* HfCoZn11 in No. 12: DFT (r2SCAN) 5d orbital population per Hf atom (occupied states) 3.9, centroid of the occupied Hf 5d PDOS (EF = 0) -2.13 eV, 3d orbital population per Co atom (occupied states) 8.1, centroid of the occupied Co 3d PDOS (EF = 0) -1.77 eV, 3d orbital population per Zn atom (occupied states) 10, centroid of the occupied Zn 3d PDOS (EF = 0) -7.79 eV
* Cs2Pd2RhS4 in No. 69: r2SCAN+rVV10 5p orbital population per Cs atom (occupied states) 6.0, band center ε_5p − E_VBM of occupied Cs states -9.10 eV, 4d orbital population per Pd atom (occupied states) 8.9, band center ε_4d − E_VBM of occupied Pd states -3.34 eV, 4d orbital population per Rh atom (occupied states) 8.0, band center ε_4d − E_VBM of occupied Rh states -2.60 eV
* C15H11N3O3 in No. 2: r2SCAN+rVV10 2p orbital population per C atom (occupied states) 2.8, band center ε_2p − E_VBM of occupied C states -4.76 eV, 1s orbital population per H atom (occupied states) 0.7, band center ε_1s − E_VBM of occupied H states -5.44 eV, 2p orbital population per O atom (occupied states) 4.5, band center ε_2p − E_VBM of occupied O states -3.43 eV
* Cu2TaGe in No. 123: DFT (r2SCAN) 3d orbital population per Cu atom (occupied states) 9.7, centroid of the occupied Cu 3d PDOS (EF = 0) -3.35 eV, 5d orbital population per Ta atom (occupied states) 4.4, centroid of the occupied Ta 5d PDOS (EF = 0) -2.88 eV, 4s orbital population per Ge atom (occupied states) 1.4, centroid of the occupied Ge 4s PDOS (EF = 0) -9.73 eV
* Er2Au2Sn in No. 136: DFT (r2SCAN) 5p orbital population per Sn atom (occupied states) 3.0, centroid of the occupied Sn 5p PDOS (EF = 0) -2.84 eV
* SrIn2GeSi in No. 156: DFT (r2SCAN) 4p orbital population per Ge atom (occupied states) 3.3, centroid of the occupied Ge 4p PDOS (EF = 0) -2.52 eV, 3p orbital population per Si atom (occupied states) 3.3, centroid of the occupied Si 3p PDOS (EF = 0) -2.64 eV
* ScNi5Al7 in No. 44: DFT (r2SCAN) 3d orbital population per Sc atom (occupied states) 2.0, centroid of the occupied Sc 3d PDOS (EF = 0) -2.09 eV, 3d orbital population per Ni atom (occupied states) 8.9, centroid of the occupied Ni 3d PDOS (EF = 0) -2.26 eV, 3p orbital population per Al atom (occupied states) 2.4, centroid of the occupied Al 3p PDOS (EF = 0) -3.96 eV
* AgTa2O6 in P4/mmm: DFT (r2SCAN) 4d orbital population per Ag atom (occupied states) 9.8, centroid of the occupied Ag 4d PDOS (EF = 0) -1.65 eV, 5d orbital population per Ta atom (occupied states) 2.3, centroid of the occupied Ta 5d PDOS (EF = 0) -4.09 eV, 2p orbital population per O atom (occupied states) 4.9, centroid of the occupied O 2p PDOS (EF = 0) -2.66 eV
* Ba2Zn(BO3)2 in No. 166: DFT (r2SCAN) 2p orbital population per O atom (occupied states) 5.2, band center ε_2p − E_VBM of occupied O states -2.49 eV
* Zr2AgZn16 in R3m: DFT (r2SCAN) 4d orbital population per Zr atom (occupied states) 3.8, centroid of the occupied Zr 4d PDOS (EF = 0) -1.89 eV, 4d orbital population per Ag atom (occupied states) 9.8, centroid of the occupied Ag 4d PDOS (EF = 0) -5.48 eV, 3d orbital population per Zn atom (occupied states) 10, centroid of the occupied Zn 3d PDOS (EF = 0) -7.93 eV
* BaCoV2O8 in No. 147: r2SCAN+U 5p orbital population per Ba atom (occupied states) 5.9, band center ε_5p − E_VBM of occupied Ba states -10.03 eV, 3d orbital population per Co atom (occupied states) 6.8, band center ε_3d − E_VBM of occupied Co states -3.47 eV, 3d orbital population per V atom (occupied states) 2.9, band center ε_3d − E_VBM of occupied V states -2.83 eV
* Ir3Te2Se4 in No. 12: DFT (r2SCAN) 4p orbital population per Se atom (occupied states) 4.3, centroid of the occupied Se 4p PDOS (EF = 0) -3.82 eV
* AgCd3Cl8 in No. 12: r2SCAN+rVV10 4d orbital population per Ag atom (occupied states) 9.5, band center ε_4d − E_VBM of occupied Ag states -3.17 eV, 4d orbital population per Cd atom (occupied states) 10, band center ε_4d − E_VBM of occupied Cd states -7.16 eV, 3p orbital population per Cl atom (occupied states) 5.6, band center ε_3p − E_VBM of occupied Cl states -2.23 eV
* Sr3Pd7Ga2 in No. 166: DFT (r2SCAN) 4d orbital population per Pd atom (occupied states) 9.4, centroid of the occupied Pd 4d PDOS (EF = 0) -2.98 eV, 4s orbital population per Ga atom (occupied states) 1.3, centroid of the occupied Ga 4s PDOS (EF = 0) -6.79 eV, 4p orbital population per Ga atom (occupied states) 2.2, centroid of the occupied Ga 4p PDOS (EF = 0) -3.46 eV
* Ni3Al2B2 in No. 65: DFT (r2SCAN) 3d orbital population per Ni atom (occupied states) 8.8, centroid of the occupied Ni 3d PDOS (EF = 0) -2.79 eV, 3p orbital population per Al atom (occupied states) 2.3, centroid of the occupied Al 3p PDOS (EF = 0) -4.84 eV, 2p orbital population per B atom (occupied states) 2.7, centroid of the occupied B 2p PDOS (EF = 0) -6.10 eV
* HfBeB in No. 187: DFT (r2SCAN) 5d orbital population per Hf atom (occupied states) 2.8, centroid of the occupied Hf 5d PDOS (EF = 0) -2.29 eV, 2p orbital population per B atom (occupied states) 2.6, centroid of the occupied B 2p PDOS (EF = 0) -2.48 eV
* Th2AlH4 in No. 140: DFT (r2SCAN) 1s orbital population per H atom (occupied states) 1.0, centroid of the occupied H 1s PDOS (EF = 0) -5.06 eV
* CaMg4Ge3 in No. 123: DFT (r2SCAN) 4s orbital population per Ge atom (occupied states) 1.6, centroid of the occupied Ge 4s PDOS (EF = 0) -8.95 eV, 4p orbital population per Ge atom (occupied states) 4.3, centroid of the occupied Ge 4p PDOS (EF = 0) -2.73 eV
* Ta3Sb in No. 223: DFT (r2SCAN) 5d orbital population per Ta atom (occupied states) 4.2, centroid of the occupied Ta 5d PDOS (EF = 0) -2.15 eV, 5s orbital population per Sb atom (occupied states) 1.4, centroid of the occupied Sb 5s PDOS (EF = 0) -11.12 eV, 5p orbital population per Sb atom (occupied states) 3.4, centroid of the occupied Sb 5p PDOS (EF = 0) -4.74 eV
* TiRuPtGa in No. 119: DFT (r2SCAN) 4s orbital population per Ga atom (occupied states) 1.2, centroid of the occupied Ga 4s PDOS (EF = 0) -7.66 eV, 4p orbital population per Ga atom (occupied states) 2.4, centroid of the occupied Ga 4p PDOS (EF = 0) -4.11 eV
* Mn2Pd2Pt in Immm: DFT (r2SCAN) 3d orbital population per Mn atom (occupied states) 5.4, centroid of the occupied Mn 3d PDOS (EF = 0) -3.31 eV, 4d orbital population per Pd atom (occupied states) 9.4, centroid of the occupied Pd 4d PDOS (EF = 0) -2.90 eV, 5d orbital population per Pt atom (occupied states) 9.2, centroid of the occupied Pt 5d PDOS (EF = 0) -3.48 eV
* Cs2NpV3F12 in No. 12: r2SCAN+U 5p orbital population per Cs atom (occupied states) 6.0, centroid of the occupied Cs 5p PDOS (EF = 0) -9.37 eV, 6d orbital population per Np atom (occupied states) 0.9, centroid of the occupied Np 6d PDOS (EF = 0) -7.12 eV, 5f orbital population per Np atom (occupied states) 4.2, centroid of the occupied Np 5f PDOS (EF = 0) -1.04 eV
* KCuCrCl6 in No. 5: r2SCAN+U+rVV10 3p orbital population per Cl atom (occupied states) 5.5, band center ε_3p − E_VBM of occupied Cl states -1.98 eV
* KCdAsBr6 in No. 149: r2SCAN+rVV10 4p orbital population per As atom (occupied states) 2.4, 4p orbital population per Br atom (occupied states) 5.5, band center ε_4p − E_VBM of occupied Br states -1.50 eV
* Ni3Pd2AuSe8 in No. 160: DFT (r2SCAN) 3d orbital population per Ni atom (occupied states) 8.6, centroid of the occupied Ni 3d PDOS (EF = 0) -2.74 eV, 4d orbital population per Pd atom (occupied states) 8.9, centroid of the occupied Pd 4d PDOS (EF = 0) -3.45 eV, 5d orbital population per Au atom (occupied states) 9.5, centroid of the occupied Au 5d PDOS (EF = 0) -4.46 eV
* Y2Zn2Ge3 in No. 63: DFT (r2SCAN) 4p orbital population per Ge atom (occupied states) 3.3, centroid of the occupied Ge 4p PDOS (EF = 0) -3.34 eV
* La5Sc4Ag4 in I4/m: DFT (r2SCAN) 4d orbital population per Ag atom (occupied states) 9.7, centroid of the occupied Ag 4d PDOS (EF = 0) -5.24 eV
* V6Ni7 in No. 166: DFT (r2SCAN) 3d orbital population per V atom (occupied states) 3.9, centroid of the occupied V 3d PDOS (EF = 0) -1.91 eV, 3d orbital population per Ni atom (occupied states) 8.8, centroid of the occupied Ni 3d PDOS (EF = 0) -2.60 eV
* Pb2CuUSe5 in Cmc21: r2SCAN+rVV10 5f orbital population per U atom (occupied states) 2.8, band center ε_5f − E_VBM of occupied U states -1.23 eV, 4p orbital population per Se atom (occupied states) 4.5, band center ε_4p − E_VBM of occupied Se states -2.65 eV
* AuInGeS3 in Cmcm: DFT (r2SCAN) 5d orbital population per Au atom (occupied states) 9.5, band center ε_5d − E_VBM of occupied Au states -3.94 eV, 5s orbital population per In atom (occupied states) 0.9, band center ε_5s − E_VBM of occupied In states -6.68 eV, 5p orbital population per In atom (occupied states) 1.6, 4s orbital population per Ge atom (occupied states) 1.8
* LaNiPdSb2 in P4/nmm: DFT (r2SCAN) 4d orbital population per Pd atom (occupied states) 9.3, centroid of the occupied Pd 4d PDOS (EF = 0) -3.69 eV, 5s orbital population per Sb atom (occupied states) 1.6, centroid of the occupied Sb 5s PDOS (EF = 0) -9.95 eV, 5p orbital population per Sb atom (occupied states) 3.5, centroid of the occupied Sb 5p PDOS (EF = 0) -3.69 eV
* Y4Ni2Zn5 in No. 10: DFT (r2SCAN) 4d orbital population per Y atom (occupied states) 2.5, centroid of the occupied Y 4d PDOS (EF = 0) -1.96 eV, 3d orbital population per Ni atom (occupied states) 8.9, centroid of the occupied Ni 3d PDOS (EF = 0) -1.94 eV, 3d orbital population per Zn atom (occupied states) 10, centroid of the occupied Zn 3d PDOS (EF = 0) -7.28 eV